First-principles data

GGA-PBEsol gives a (11-20)-oriented surface of ordered MgSe0.5Te0.5 [R3m] (19.7 Å film) a surface electron affinity of 3.7 eV.
HSE predicts that the (110) surface of normal spinel Mg2TiO4 [Fd-3m] (ending in half a plane of MgO2 over MgTiO2, from the bulk band edges) has a surface electron affinity of 1.8 eV.